When tetragonal lanthanum cobalt germanide (LaCoGe) in P4/nmm, No. 129 is calculated with r2SCAN, the mean Bader basin volume (La) is 24.9 Å³, the mean Bader basin volume (Co) is 14.1 Å³ and the mean Bader basin volume (Ge) is 24.5 Å³.
We ran r2SCAN+rVV10 on monoclinic Pb3(BO3)2 in C2/m, No. 12 and found that its mean Bader basin volume (Pb) is 22.9 Å³, its mean Bader basin volume (B) is 1.7 Å³ and its mean Bader basin volume (O) is 15.1 Å³.
We ran r2SCAN+rVV10 on tetragonal K2TeBr2Cl4 in I4/m, No. 87 and found that its mean Bader basin volume (K) is 22.4 Å³, its mean Bader basin volume (Te) is 17.6 Å³, its mean Bader basin volume (Br) is 38.3 Å³ and its mean Bader basin volume (Cl) is 31.8 Å³.
When C2H3CdCl2N3S in P21/c is calculated with r2SCAN+rVV10, the mean Bader basin volume (Cd) is 15.6 Å³, the mean Bader basin volume (C) is 8.2 Å³, the mean Bader basin volume (N) is 14.0 Å³, the mean Bader basin volume (H) is 4.2 Å³, the mean Bader basin volume (S) is 22.8 Å³ and the mean Bader basin volume (Cl) is 30.5 Å³.
When K2NdP2S7 in P21/c is calculated with r2SCAN+rVV10, the mean Bader basin volume (K) is 21.8 Å³, the mean Bader basin volume (Nd) is 19.0 Å³, the mean Bader basin volume (P) is 10.1 Å³ and the mean Bader basin volume (S) is 31.0 Å³.
When monoclinic intermetallic Ba6RhPd3 in P2_1/c, No. 14 is calculated with r2SCAN, the mean Bader basin volume (Ba) is 33.6 Å³, the mean Bader basin volume (Rh) is 38.6 Å³ and the mean Bader basin volume (Pd) is 43.0 Å³.
We ran r2SCAN on rhombohedral intermetallic Sc2Co2Zn15 in R-3m, No. 166 and found that its mean Bader basin volume (Sc) is 12.7 Å³, its mean Bader basin volume (Co) is 14.1 Å³ and its mean Bader basin volume (Zn) is 14.8 Å³.
When Rb6BaBr8 in Fm-3m is calculated with r2SCAN+rVV10, the mean Bader basin volume (Rb) is 29.8 Å³, the mean Bader basin volume (Ba) is 28.0 Å³ and the mean Bader basin volume (Br) is 47.7 Å³.
When monoclinic barium fluoride (Ba3F8) in Cm, No. 8 is calculated with r2SCAN, the mean Bader basin volume (Ba) is 24.0 Å³ and the mean Bader basin volume (F) is 15.2 Å³.
We ran r2SCAN+rVV10 on trigonal strontium lanthanum selenide (SrLa2Se3) in P-3m1, No. 164 and found that its mean Bader basin volume (Sr) is 19.2 Å³, its mean Bader basin volume (La) is 23.7 Å³ and its mean Bader basin volume (Se) is 35.4 Å³.
When tetragonal intermetallic MnPt6Ag in P4/mmm, No. 123 is calculated with r2SCAN, the mean Bader basin volume (Mn) is 9.5 Å³, the mean Bader basin volume (Pt) is 16.6 Å³ and the mean Bader basin volume (Ag) is 13.4 Å³.
When rhombohedral lithium tungsten oxide (Li6WO6) in R-3, No. 148 is calculated with r2SCAN, the mean Bader basin volume (Li) is 3.1 Å³, the mean Bader basin volume (W) is 8.5 Å³ and the mean Bader basin volume (O) is 15.7 Å³.